DFT results

| Compound | Space group | System | Theory | Remark | Result | experiment |
|---|---|---|---|---|---|---|
| Nb2MnS6 | No. 12 | - | r2SCAN+rVV10 | - | abs(C_Q) for Nb 22.2 MHz; highest ν_NQR(Nb) 3.65 MHz | - |
| ordered ZnSe0.2S0.8 | No. 119 | vacant Zn site (VZn), 4e site (0, 0, 0.2) | r2SCAN with HSE06 band edges | further charges may be stable | zero-phonon energy for electron capture at a centre of charge -1 1.69 eV; d_FC (electron capture, initial charge state -1) 0.37 eV; mean phonon energy E_ph for capture of an electron by the -1 charge state 21 meV; lower bound on the Huang–Rhys factor S for electron capture in charge state -1 17.3; classical barrier for electron capture by multiphonon emission at a center of charge -1 1.18 eV; free-to-bound emission peak (radiative electron capture, initial q = -1) 1.32 eV | - |
| AlZn5Ag6 | No. 65 | - | r2SCAN | - | ⟨q_Bader⟩(Ag) -0.45 e; ⟨q_Bader⟩(Zn) 0.30 e; ⟨q_Bader⟩(Al) 1.20 e | - |
| Au2CaS2 | No. 141 | - | r2SCAN | - | E_hull 82 meV per atom; atomisation energy per atom 3.94 eV atom⁻¹; crystal density 7.41 g/cm3; energy of formation including the spin-orbit interaction -0.954 eV atom⁻¹ | - |
| Sn12YLa3 | No. 123 | - | r2SCAN | - | bandgap calculated with spin–orbit coupling (SOC) 0.00 eV | - |
| CH3N4NaO2 | No. 14 | - | r2SCAN+rVV10 and r2SCAN | - | dimensionless Fröhlich hole–phonon coupling constant 9.59; mean polar LO phonon energy 54 meV | - |
| MoZnO4 | No. 15 | n-type carriers | r2SCAN+SOC | - | Seebeck coefficient S at T = 900 K and doping concentration 1e+18 cm⁻³ -787 uV/K; Seebeck coefficient S at T = 900 K and doping concentration 1e+19 cm⁻³ -589 uV/K; Seebeck coefficient S at T = 900 K and doping concentration 1e+20 cm⁻³ -391 uV/K; Seebeck coefficient S at T = 900 K and doping concentration 1e+21 cm⁻³ -196 uV/K | - |
| Al2PtCaSi | No. 107 | - | r2SCAN | - | ρλ along the worst axis 23.5 ×10⁻¹⁶ Ω m² | - |
| In3OCl7 | P3m1 | - | r2SCAN+rVV10 | - | E_hull 62 meV per atom; atomisation energy per atom 3.28 eV atom⁻¹; crystal density 3.87 g/cm3 | - |
| CsRbN2H4 | No. 6 | - | r2SCAN+SOC | - | energy separation of the spin-split valence bands 0.00 meV; valence-band spin-splitting coefficient α 0.06 eV Å; spin-orbit-induced spin splitting in the conduction band 0.00 meV | - |
| YPtZn4 | Cmcm | - | r2SCAN | - | average atomic basin volume of yttrium from Bader analysis 15.7 Å³; average atomic basin volume of platinum from Bader analysis 23.1 Å³; average atomic basin volume of zinc from Bader analysis 16.5 Å³ | - |
| ZrCuKS3 | No. 63 | - | r2SCAN shifted to the HSE06 gap | - | long-wavelength limit of the optical refractive index n_∞ 2.63; high-frequency dielectric constant 6.90; refractive index at a wavelength of 589 nm 2.98; Δn (long-wavelength limit) 0.427; optical anisotropy Δn (589 nm) 0.604; direct-transition absorption onset at α = 1 × 10⁴ cm⁻¹ 1.54 eV | - |
| Ga3Co2 | No. 164 | - | r2SCAN+SOC | - | spin contribution to the magnetization 0.21 T | - |
| Ti2CaBa3O8 | No. 164 | - | r2SCAN | - | conduction-band density-of-states effective mass 2.0 m0; 300 K effective density of conduction-band states N_C 7.2e+19 cm⁻³; energy separation to the next conduction band 0.00 eV; m_h* 4.4 m0; density-of-states mass m_d* for holes 14 m0; VB effective density of states at room temperature 1.3e+21 cm⁻³ | - |
| Fe2NaRbI8 | No. 147 | - | r2SCAN+U+rVV10 | - | largest sphere-integrated spin magnetic moment 3.83 μ_B | - |
| Al6PAs5 | P-4m2 | neutral As vacancy (site 1 of 3), 48-atom cell | HSE06 | doubtful | theoretical max. energy gap near E_F 1.031 eV; net magnetic moment of the simulation cell (spin only) 1 μ_B | - |
| Zn7Ta6 | No. 166 | - | r2SCAN | - | bandgap calculated with spin–orbit coupling (SOC) 0.00 eV | - |
| chalcopyrite SnMgSb2 | - | temperature: 600, bands: hse06, carriers: electrons, doping: 19 | phonons at Γ and the response to a field (r2SCAN+rVV10) | - | total (electronic + ionic) dielectric constant passed to AMSET 13.6; effective phonon energy for polar optical scattering 24 meV | - |
| non-crystalline Hf0.72Al0.28O0.744N0.744 | - | - | r2SCAN+rVV10 | a learned potential made the glass | Cahill-Pohl minimum thermal conductivity at room temperature 0.99 W m-1 K-1; Cahill–Pohl κ_min in the high-temperature limit 1.1 W m-1 K-1; longitudinal sound velocity 5.32 km/s; shear wave speed 2.76 km/s | - |
| SnLa2CaO | No. 123 | - | r2SCAN+rVV10 | - | main component V_zz of the EFG tensor at Ca -3.41 ×10²¹ V/m²; EFG asymmetry (Ca) 0.00; abs(C_Q) for Ca 3.37 MHz; highest ν_NQR(Ca) 0.722 MHz; main component V_zz of the EFG tensor at La -9.61 ×10²¹ V/m²; EFG asymmetry (La) 0.35 | - |
| TaFeTe2 | P3m1 | spins 120° spiral | LDA | - | N(E) within ~0.4 eV of E_F 0.816 states/eV per atom; largest on-site spin moment 0.589 μ_B | - |
| ZnCuNiLa | No. 160 | - | r2SCAN | - | spectral width of the hyperbolic regime 0.00 eV; avg. Im ε_inter for λ from 800 to 2500 nm 33 | - |
| Mn2Li2Br7 | No. 12 | - | r2SCAN+U+rVV10 | - | net spin moment 0.00 μ_B/atom | - |
| In2ScYN4 | No. 12 | - | PET-OMat-S+D3(BJ) (machine-learned potential) | - | Hill shear modulus 92.00 GPa; Young's modulus (Voigt–Reuss–Hill average) 233.9 GPa; Hill-averaged Poisson ratio 0.271; polycrystalline longitudinal sound velocity 6.548 km/s; polycrystalline shear wave velocity 3.670 km/s; elastic Debye temperature θ_D 520.5 K | - |
| stillwellite-type BaBPO5 | - | - | HSE06+BSE | - | reflectance (589 nm) 7.221 %; refractive index at a wavelength of 589 nm 1.735 | - |
| ZrPbO3 | No. 148 | - | r2SCAN+rVV10 | - | elastic modulus c11 178 GPa; elastic modulus c12 81.4 GPa; elastic modulus c13 34.7 GPa; elastic modulus c33 26.9 GPa; elastic modulus c44 24.5 GPa; elastic modulus c14 6.6 GPa | - |
| SnO5S | No. 15 | - | HSE06 | - | net spin moment 0.00 μ_B/atom | - |
| MoV2Nb8 | No. 12 | - | r2SCAN | - | mean atomic volume 17.1 Å³/atom | - |
| NbTi5N6 | No. 12 | - | r2SCAN | - | formation energy per atom -1.81 eV atom⁻¹ | - |
| Na2CrO4 | Cmcm | - | r2SCAN | - | E_hull 0.0 meV per atom; atomisation energy per atom 4.49 eV atom⁻¹; crystal density 2.84 g/cm3 | cohesive energy 2950.1 kJ/mol (enthalpy of atomisation at 298.15 K), density 2.723 g/cm³ (orthorhombic, 298 K) |
| ZrS3 | No. 11 | uniaxial [100] strain of +1% | PET-OMat-S+D3(BJ) (machine-learned potential) | - | lowest zone-centre optic mode frequency (negative when imaginary) 74.33 cm^-1 | - |
| La2IrZnC | P4/mmm | - | r2SCAN | - | electron occupation of the 3d subshell per zinc atom 10; E_F-referenced center of mass of the occupied Zn 3d partial DOS -7.40 eV; electron occupation of the 2p subshell per carbon atom 3.2; E_F-referenced center of mass of the occupied C 2p partial DOS -3.80 eV | - |